Compound; Space group; Functional; Result
RbSrBi; P4/nmm, No. 129; MACE-MPA-0 (machine-learned potential); "cell volume 281.4 Å³; number of atoms in the cell 6; volume per atom 46.89 Å³"
Mn2AsP; Pmma; r2SCAN; "unit cell volume 129.0 Å³; number of formula units Z 2; volume per atom 16.12 Å³"
PtRh3Cu2Al6; I4mm, No. 107; PET-OMAD-S (machine-learned potential); unit-cell volume (24 atoms) 317.2 Å³
MgTiCu4In2; P4/mmm; PET-OMat-S (machine-learned potential); unit-cell volume (8 atoms) 124.9 Å³
ZrCuIn; P6_3/mmc, No. 194; MS0; unit-cell volume (Z = 2) 108.5 Å³
HfNbGe2; P4/mmm, No. 123; PET-MAD-S 1.6 (machine-learned potential); "cell volume 75.18 Å³; number of atoms in the cell 4"
Pd2Si; P-62m; PBEsol; volume of the conventional unit cell (9 atoms) 125.2 Å³
ScNiP; F-43m; PBEsol; "unit cell volume 176.8 Å³; number of formula units Z 4; volume per atom 14.74 Å³"
FeB3N4; P-6m2; PBE+D3(BJ); "volume of the unit cell 81.24 Å³; number of atoms in the cell 8"
Mg3La4Ge; P4/mmm, No. 123; PET-OMAD-S (machine-learned potential); "unit cell volume (Z = 1) 229.0 Å³; volume per atom 28.62 Å³"
IrBO3; R-3c; LDA; "volume of the unit cell (hexagonal axes) 263.8 Å³; number of atoms in the cell 30; volume per atom 8.793 Å³"
Zn2SnPbSb4; I-4; HISS; "unit-cell volume 507.9 Å³; number of formula units Z 2"
BaPt2In2; P4/nmm, No. 129; r2SCAN; "conventional cell volume 245.6 Å³; number of formula units Z 2; volume per atom 24.56 Å³"
DyAg2In; Fm-3m; PBEsol; unit cell volume (Z = 4) 323.4 Å³
Sc2InAl5; P4/mmm; r2SCAN; cell volume V (8 atoms) 143.4 Å³
YNiRh2B; P4/mmm, No. 123; r2SCAN; "unit cell volume 69.40 Å³; number of formula units Z 1"